DFT results

Al3HfB8 (No. 191) by PET-OMAD-S (machine-learned potential) => mean linear thermal expansion coefficient at 300 K 8.813 10⁻⁶/K, mean Grüneisen parameter at 300 K 1.651, heat capacity at constant pressure at 300 K 196.1 J/(mol K), entropy at 298.15 K 158.4 J/(mol K)
rock-salt NbC (No. 225) by DFT-PBEsol => mean linear thermal expansion coefficient at 300 K 5.603 10⁻⁶/K, mean Grüneisen parameter at 300 K 1.930, heat capacity at constant pressure at 300 K 37.52 J/(mol K), entropy at 298.15 K 35.14 J/(mol K); vs measured: linear thermal expansion coefficient = 6.65 10⁻⁶/K (face-centred cubic), heat capacity = 36.23 J/(mol K) (single crystal, 298 K), standard entropy = 8.9 cal/(mol K) (298 K)
CdSe (No. 36) by DFT-PBEsol => mean linear thermal expansion coefficient at 300 K 2.670 10⁻⁶/K, mean Grüneisen parameter at 300 K 0.296, heat capacity at constant pressure at 300 K 48.16 J/(mol K), entropy at 298.15 K 86.76 J/(mol K); vs measured: CdSe (P63mc): linear thermal expansion coefficient = 3.8 10⁻⁶/K (300 K), heat capacity = 49.8 J/(mol K) (300 K); CdSe (α, P63mc): standard entropy = 86.76 J/(mol K) (298.15 K, low-temperature calorimetry)
K (Im-3m) by DFT-PBEsol (remark: doubtful) => mean linear thermal expansion coefficient at 300 K 63.49 10⁻⁶/K, mean Grüneisen parameter at 300 K 1.196, heat capacity at constant pressure at 300 K 27.07 J/(mol K), entropy at 298.15 K 62.30 J/(mol K); vs measured: linear thermal expansion coefficient = 83 10⁻⁶/K (at STP), Grüneisen parameter = 1.34 (298 K, from thermal expansion data), heat capacity = 29.4 J/(mol K), standard entropy = 64.672 J/(mol K) (298 K)